| Compound | Symmetry | Case | measured | Theory | Remark | Result |
|---|---|---|---|---|---|---|
| Sc2Ni3Si | R-3m | - | - | r2SCAN meta-GGA | - | hyperbolic bandwidth 0.00 eV; average interband dielectric loss factor ε″ over the 800–2500 nm band 40 |
| Cd2MgSe2Te | Imm2 | - | - | PET-OMat-S (machine-learned potential) | - | mean atomic volume 31.1 Å3/atom |
| Al2Pt9Zr | P4/mmm | - | - | r2SCAN meta-GGA | - | N(E_F) with SOC 0.51 per eV per atom; cohesive energy including spin-orbit coupling 5.76 eV/atom |
| Zn2Sn2AsP3 | C2 | - | - | HSE06 hybrid DFT | - | computed smallest direct gap 1.40 eV |
| HfxMo1−xS2 (x = 0.619) | P-3m1 | randomly substituted solid solution | - | r2SCAN+rVV10 | - | mean atomic volume 20.9 Å3/atom |
| Sn2Hg2S3Te | R3m | on the lattice of Pb2Hg2S3Te | - | HSE06 hybrid DFT | - | computed E_gap 0.63 eV |
| Pt3CoFe4 | I4/mmm | - | - | r2SCAN meta-GGA | - | ΔH_f -0.25 eV/atom |
| Al3Hf4 | P6/mmm | - | density 9.844 g/cm³ (X-ray) | r2SCAN meta-GGA | - | density ρ 9.94 g/cm^3; formation energy ΔE_cp relative to the most competing phases -44 meV/atom; cohesive energy 5.67 eV/atom; density of states at the Fermi level 0.33 per eV per atom |
| MgCuPdZn | F-43m | - | - | r2SCAN meta-GGA | - | D(E) averaged from about 0.2 eV below to about 0.2 eV above E_F 0.310 states/eV per atom; Fermi velocity averaged over the Fermi surface 11.08 10⁵ m/s; orientationally averaged unscreened plasma frequency 8.630 eV; direction-averaged ρλ 7.663 10⁻¹⁶ Ω m² |
| CaSrRbO6I | R3 | - | - | r2SCAN+D4 | doubtful | hole effective mass (harmonic mean over directions) 3.389 m₀ |
| tetragonal La2O2Te(101) on top of orthorhombic SrH2(100) | - | - | - | r2SCAN+rVV10 | - | separation work 0.58 J m⁻²; shortest interfacial contact distance 2.46 angstrom; interface dipole potential -1.88 eV |
| C3H9Cl3N2Si | P21/c | - | - | r2SCAN+rVV10 | - | energy above the convex hull 233 meV/atom; cohesive energy 3.89 eV/atom; density ρ 1.62 g/cm^3 |
| In2Se5 | Cc | - | - | r2SCAN and r2SCAN+rVV10 | - | largest linear electro-optic coefficient 9.53 pm/V; maximum electro-optic figure of merit n³r 220 pm/V; max. EO figure of merit n³r/ε_r (ε_r parallel to the field) 15.3 pm/V |
| MgCd6Se6Te | R3m | neutral Cd vacancy (site 3 of 6), 42-atom cell, from the pure elements | - | DFT (PBEsol) | - | ΔE_f 3.39 eV |
| Sr4Ge5Si2 | P2/m | - | - | r2SCAN meta-GGA | - | mean atomic volume 25.3 Å3/atom |
| Mo-ended Mo2B(001) (CuAl2 type)–CuAu(101) interface | - | - | - | r2SCAN+rVV10 | - | ideal work of separation (W_sep) 3.88 J m⁻²; effective work of adhesion min(W_sep, 2γ_metal) 2.81 J m⁻²; contact angle θ 0 deg; interface distance d_int 2.22 angstrom |
| Co2CrScSb2 | Pmn21 | - | - | r2SCAN meta-GGA | - | logarithmic volume derivative of the magnetic moment 2.21; modulus of hydrostatic compression 96.3 GPa |
| Pb2K2O3 | I213 | - | - | evGW0 from r2SCAN | - | E_g^dir (evGW₀) 3.14 eV |
| GaHf4SiC2 | P-6m2 | - | - | r2SCAN meta-GGA | - | real part of the dielectric constant at a wavelength of 633 nm -1.9; imaginary part of the relative permittivity at 633 nm 18 |
| wadeite-type TiRb2Si3O9 | - | conduction electrons | - | HSE06+SOC | - | Seebeck coefficient at 900 K and a carrier concentration of 1e+18 cm⁻³ -859 μV K⁻¹; Seebeck coefficient at 900 K and a carrier concentration of 1e+19 cm⁻³ -660 μV K⁻¹; Seebeck coefficient at 900 K and a carrier concentration of 1e+20 cm⁻³ -462 μV K⁻¹; Seebeck coefficient at 900 K and a carrier concentration of 1e+21 cm⁻³ -261 μV K⁻¹ |
| (110) Sc2GeO5 surface | C2/c | O-terminated, with Ge beneath | - | r2SCAN meta-GGA | - | filled surface-state level above E_v 0.59 eV; isotropic surface stress f (tensile positive) 1.9 N/m |
| TcNb8 | I4/mmm | - | - | r2SCAN meta-GGA | - | superconducting gap variation across the Fermi surface (r2SCAN, SOC-corrected where applicable) 33 %; r2SCAN London penetration depth λ_L in the clean limit, including any SOC correction 45 nm; clean-limit coherence length (r2SCAN, with any SOC correction) 21 nm; product λ⟨ω²⟩ of EPC constant and mean square phonon frequency in r2SCAN, with any SOC correction 347 meV²; Allen-Dynes logarithmic average frequency ω_ln (r2SCAN, any SOC correction included) 12.5 meV; thermodynamic critical field μ₀H_c(T = 0 K) 247 mT |
| I-42d ZnSnSb2(110) on Cmcm YBO3(100) | - | - | - | r2SCAN+rVV10 with HSE06 band edges | - | valence band step from the substrate to the film 4.08 eV; conduction band step from the substrate to the film -2.68 eV |
| NaMgSb | F-43m | - | - | WC | - | lowest zone-center optical phonon frequency (negative if imaginary) 182.1 1/cm |
| PbAc4Se3 | I4/mmm | - | - | r2SCAN+rVV10 | - | elongation of the equilibrium morphology 1.06; Wulff shape flatness 1; area-weighted mean surface energy from the Wulff construction 0.683 J m⁻²; formation energy of a 5 nm nanoparticle -1.638 eV/atom |
| double perovskite lanthanum magnesium titanate | - | N-on-O substitution, 4e site, x = 0.26, y = 0.71, z = 0.04, in the growth limit that most favours the defect | - | r2SCAN with HSE06 band edges | further charges may be stable | ΔE_f(q = +3) with the Fermi energy at the VBM -1.97 eV; ΔE_f(q = +2) with the Fermi energy at the VBM -0.72 eV; ΔE_f(q = +1) with the Fermi energy at the VBM 0.84 eV; ΔE_f(q = 0) with the Fermi energy at the VBM 2.18 eV; ΔE_f(q = -1) with the Fermi energy at the VBM 3.98 eV |
| MgZrB2O6 | R-3 | - | - | HSE06 hybrid DFT | - | computed E_gap 6.09 eV |
| GaAgPdMg | F-43m | - | - | r2SCAN meta-GGA | metallic, and in good metals electrons carry most of the heat | bulk/shear modulus ratio 3.34; longitudinal sound velocity 4.35 km/s; shear wave velocity 2.02 km/s; Debye velocity 2.27 km/s; Debye temp. 269 K; κ_min 0.74 W/(m K) |
| CuCa2O2Cl | R-3m | - | - | PET-OMAD-S+D3(BJ) (machine-learned potential) | - | lowest zone-center optical phonon frequency (negative if imaginary) 93.25 1/cm; directionally averaged lattice thermal conductivity κ_L at 300 K 6.462 W/(m K); basal-plane (⊥ c) lattice thermal conductivity at T = 300 K 6.866 W/(m K); lattice thermal conductivity parallel to c (300 K) 5.654 W/(m K); mean phonon thermal conductivity κ_ph at 300 K, excluding phonon-isotope scattering 6.603 W/(m K) |
| Pt14IrRh | Amm2 | - | - | r2SCAN meta-GGA | - | plasma frequency 5.00 eV; rms band velocity at the Fermi level 3.06 ×10⁵ m/s; electrical resistivity times electron MFP 6.79 ×10⁻¹⁶ Ω m²; lowest free-carrier plasma energy 3.51 eV; plasma frequency along the direction where it is highest 5.61 eV; ρλ product along the best axis 5.64 ×10⁻¹⁶ Ω m² |
| Al12Rh3Ir | Imm2 | under +3.6% shear between [100] and [001] | - | BEEF-vdW | - | D(E) averaged from about 0.4 eV below to about 0.4 eV above E_F 0.224 states/eV per atom; elastic strain energy 1.885 meV/atom; shear stress 1.196 GPa |
| aluminum nitride (AlN) | F-43m | - | band gap 5.34 eV (zinc blende, indirect) | DD-r2SCANH | - | computed E_gap 5.46 eV |